{"compound": "ZrNAt", "space_group": "Pmmn", "method": "r²SCAN shifted to the HSE06 gap with spin–orbit coupling", "calculated absorption onset relative to the band gap [eV]": 1.30, "direct optical absorption onset E_onset at 10 μm⁻¹ [eV]": 2.90, "linear absorption coefficient (direct transitions, 589 nm) [per μm]": 0.77, "η_max of an ideal 0.5 μm thick solar cell (direct transitions only) [%]": 14.8}
{"compound": "SrBi4S7", "space_group": "Cm", "method": "r²SCAN shifted to the HSE06 gap with spin–orbit coupling", "calculated absorption onset relative to the band gap [eV]": 0.28, "direct optical absorption onset E_onset at 10 μm⁻¹ [eV]": 2.00, "linear absorption coefficient (direct transitions, 589 nm) [per μm]": 12, "η_max of an ideal 0.5 μm thick solar cell (direct transitions only) [%]": 23.1}